Simulation summary

PdCu$_2$Zn (P4/mmm) / r²SCAN / unscreened Drude plasma energy 6.47 eV / minimum unscreened ħω_p over polarizations 4.95 eV / plasmonic quality factor −ε$_1$/ε$_2$ at 633 nm 0.79 / opaque-surface solar absorptance α$_{sol}$ 31 % / visible transmittance T$_{vis}$ at a film thickness of 10 nm 26 % / hyperbolic window width 0.00 eV
ScTi$_2$GaC (P4/mmm) / r²SCAN / unscreened Drude plasma energy 3.40 eV / minimum unscreened ħω_p over polarizations 3.31 eV / energy of the lowest-lying plasmon 15.44 eV / opaque-surface solar absorptance α$_{sol}$ 52 % / visible transmittance T$_{vis}$ at a film thickness of 10 nm 19 % / hyperbolic window width 0.00 eV
Pd$_2$Cu$_5$Au (I4/mmm) / r²SCAN / unscreened Drude plasma energy 6.66 eV / minimum unscreened ħω_p over polarizations 6.42 eV / plasmonic quality factor −ε$_1$/ε$_2$ at 633 nm 0.66 / opaque-surface solar absorptance α$_{sol}$ 32 % / visible transmittance T$_{vis}$ at a film thickness of 10 nm 28 % / hyperbolic window width 0.00 eV
Y$_5$ScAl$_6$ (Immm) / r²SCAN / unscreened Drude plasma energy 3.38 eV / minimum unscreened ħω_p over polarizations 3.29 eV / energy of the lowest-lying plasmon 13.76 eV / plasmonic quality factor −ε$_1$/ε$_2$ at 633 nm 0.02 / opaque-surface solar absorptance α$_{sol}$ 42 % / visible transmittance T$_{vis}$ at a film thickness of 10 nm 16 %
Zr$_3$RhPt$_2$Al$_3$ (P-62m) / r²SCAN / unscreened Drude plasma energy 3.62 eV / minimum unscreened ħω_p over polarizations 1.97 eV / energy of the lowest-lying plasmon 7.03 eV / opaque-surface solar absorptance α$_{sol}$ 45 % / visible transmittance T$_{vis}$ at a film thickness of 10 nm 19 % / hyperbolic window width 0.00 eV
HfTi$_2$N$_3$ (Immm) / r²SCAN / unscreened Drude plasma energy 6.98 eV / minimum unscreened ħω_p over polarizations 6.13 eV / energy of the lowest-lying plasmon 2.78 eV / width of the transparency window above the plasmon 0.00 eV / plasmonic quality factor −ε$_1$/ε$_2$ at 633 nm 3.5 / opaque-surface solar absorptance α$_{sol}$ 24 %
LaFeNi$_2$ (R-3m) / r²SCAN / unscreened Drude plasma energy 2.33 eV / minimum unscreened ħω_p over polarizations 1.42 eV / energy of the lowest-lying plasmon 8.71 eV / opaque-surface solar absorptance α$_{sol}$ 41 % / visible transmittance T$_{vis}$ at a film thickness of 10 nm 20 % / hyperbolic window width 0.00 eV
Li$_2$PtSb (F-43m) / r²SCAN / unscreened Drude plasma energy 6.18 eV / energy of the lowest-lying plasmon 2.10 eV / width of the transparency window above the plasmon 0.00 eV / plasmonic quality factor −ε$_1$/ε$_2$ at 633 nm 1.3 / opaque-surface solar absorptance α$_{sol}$ 38 % / visible transmittance T$_{vis}$ at a film thickness of 10 nm 79 %
MoRh$_2$ (Pnma) / r²SCAN / unscreened Drude plasma energy 4.04 eV / minimum unscreened ħω_p over polarizations 3.68 eV / energy of the lowest-lying plasmon 10.46 eV / opaque-surface solar absorptance α$_{sol}$ 32 % / visible transmittance T$_{vis}$ at a film thickness of 10 nm 7 % / hyperbolic window width 0.00 eV
ordered BaGe$_{1.5}$Si$_{0.5}$ (Fmmm) / r²SCAN / unscreened Drude plasma energy 3.23 eV / minimum unscreened ħω_p over polarizations 2.24 eV / energy of the lowest-lying plasmon 11.46 eV / plasmonic quality factor −ε$_1$/ε$_2$ at 633 nm 0.06 / opaque-surface solar absorptance α$_{sol}$ 47 % / visible transmittance T$_{vis}$ at a film thickness of 10 nm 35 %
CuAu$_3$Zn$_4$ (R-3m) / r²SCAN / unscreened Drude plasma energy 9.02 eV / minimum unscreened ħω_p over polarizations 8.77 eV / energy of the lowest-lying plasmon 11.99 eV / plasmonic quality factor −ε$_1$/ε$_2$ at 633 nm 1.7 / opaque-surface solar absorptance α$_{sol}$ 19 % / visible transmittance T$_{vis}$ at a film thickness of 10 nm 36 %
AgS (P6$_3$/mmc) / r²SCAN / unscreened Drude plasma energy 3.10 eV / minimum unscreened ħω_p over polarizations 0.99 eV / energy of the lowest-lying plasmon 1.66 eV / width of the transparency window above the plasmon 0.00 eV / opaque-surface solar absorptance α$_{sol}$ 64 % / visible transmittance T$_{vis}$ at a film thickness of 10 nm 77 %
YMg$_2$Pt$_2$ (Cmc2$_1$) / r²SCAN / unscreened Drude plasma energy 3.77 eV / minimum unscreened ħω_p over polarizations 3.67 eV / energy of the lowest-lying plasmon 9.91 eV / plasmonic quality factor −ε$_1$/ε$_2$ at 633 nm 0.67 / opaque-surface solar absorptance α$_{sol}$ 35 % / visible transmittance T$_{vis}$ at a film thickness of 10 nm 32 %
Mg$_5$Pt$_6$Au (Immm) / r²SCAN / unscreened Drude plasma energy 5.92 eV / minimum unscreened ħω_p over polarizations 5.54 eV / energy of the lowest-lying plasmon 16.42 eV / plasmonic quality factor −ε$_1$/ε$_2$ at 633 nm 0.33 / opaque-surface solar absorptance α$_{sol}$ 33 % / visible transmittance T$_{vis}$ at a film thickness of 10 nm 26 %
Y$_2$Cu$_3$InGa$_4$ (P-4m2) / r²SCAN / unscreened Drude plasma energy 5.26 eV / minimum unscreened ħω_p over polarizations 4.46 eV / energy of the lowest-lying plasmon 13.75 eV / opaque-surface solar absorptance α$_{sol}$ 40 % / visible transmittance T$_{vis}$ at a film thickness of 10 nm 27 % / hyperbolic window width 0.00 eV
Ti$_6$AuC$_4$ (Cmcm) / r²SCAN / unscreened Drude plasma energy 2.83 eV / minimum unscreened ħω_p over polarizations 1.67 eV / energy of the lowest-lying plasmon 11.44 eV / opaque-surface solar absorptance α$_{sol}$ 47 % / visible transmittance T$_{vis}$ at a film thickness of 10 nm 28 % / hyperbolic window width 0.00 eV